## Nb3Ni5Sb5 [#5]
r2SCAN results
bulk elastic modulus: 123 GPa

## PuZnPN [#166]
r2SCAN results
plutonium 6d density of states at the Fermi energy per eV per plutonium atom: 0.092
plutonium 5f density of states at the Fermi energy per eV per plutonium atom: 1.91
zinc 3d density of states at the Fermi energy per eV per zinc atom: 0.012
phosphorus 3p density of states at the Fermi energy per eV per phosphorus atom: 0.20
nitrogen 2p density of states at the Fermi energy per eV per nitrogen atom: 0.062

## NbAs [Pmmn]
r2SCAN results
γ (most stable face and termination): 0.86 J/m²
Φ (lowest-energy face, lowest-energy termination): 4.41 eV

## C16H18Cs2N4O12V2 [#2]
r²SCAN+rVV10 shifted to the HSE06 gap results
calculated E_onset − E_g: 0.18 eV
energy at which direct absorption first reaches 10 per micrometre: 2.66 eV
direct absorption coefficient at 589 nm: 0.00 per μm
ideal solar cell efficiency for a 0.5 μm thick absorber with direct absorption only: 9.1 %